## PdTi4Se8 (R-3m)
r²SCAN results
elastic constant (C11): 117 GPa
elastic constant (C12): 33.3 GPa
elastic constant (C13): 27.0 GPa
elastic constant (C33): 58.3 GPa
elastic constant (C44): 0.6 GPa
elastic constant (C14): 0.0 GPa

## Sb2OTe2 (C2/m, no. 12), tellurium-site vacancy, 4i, frac. coords. 0.35 0 0.41, growth conditions minimizing the defect's E_form
r2SCAN+rVV10 with HSE06 band edges results
remark: further charges may be stable
formation energy with Fermi level at valence band top (charge +2): 0.36 eV
formation energy with Fermi level at valence band top (charge +1): 0.43 eV

## PdTiZr (I4mm, no. 107)
r²SCAN results
width of hyperbolic range: 0.00 eV
mean interband ε2 from 800 to 2500 nm: 40

## Zr7N9 (C2/m, no. 12), (1 0 1) surface plane
r²SCAN results
work function: 3.57 eV

## Cd2HgSiO5 (P4/nmm, no. 129)
HSE06 results
theoretical least direct gap: 2.21 eV
theoretical band gap with spin-orbit coupling: 1.96 eV

## TbCsS2 (P63/mmc, no. 194)
r2SCAN and r2SCAN+rVV10 results
static dielectric constant: 11.5

## aluminum nitride (AlN), diffusion of aluminum-site zinc via aluminum vacancies, wurtzite, net charge -4
r²SCAN results
remark: The guest and the vacancy have formal charges of one sign, so they may repel, and be kept together only by the definition; this method missed its lab check
migration barrier (within the (0 0 1) plane): 2.38 eV

## lanthanum tantalate (LaTaO4) (Cmc21, no. 36)
PBEsol results
bulk modulus: 133 GPa